Computed values

NaEuCu2F8 (I422) by DFT (r2SCAN) -> unit-cell volume (24 atoms) 301.7 Å³, volume per atom 12.57 Å³
ZrSn3O8 (P2/m) by DFT (r2SCAN) -> unit-cell volume (12 atoms) 147.6 Å³
A15 V3Sb (Pm-3n) by DFT (r2SCAN) -> unit-cell volume 118.0 Å³, number of atoms in the cell 8
SnSi2 (Imma) by DFT (PBE) -> unit-cell volume 297.4 Å³, number of formula units Z 4
NbTaCo6 (P-6m2) by DFT (PBE) -> unit-cell volume 96.13 Å³, number of atoms in the cell 8
Sc2Se2Te (Immm) by DFT (PBEsol) -> unit-cell volume (10 atoms) 258.1 Å³
NbWMo4 (P3m1) by HISS -> unit-cell volume (6 atoms) 94.34 Å³, volume per atom 15.72 Å³
Ra2InZrO6 (Fm-3m) by DFT (r2SCAN) -> unit-cell volume 623.2 Å³, number of formula units Z 4, volume per atom 15.58 Å³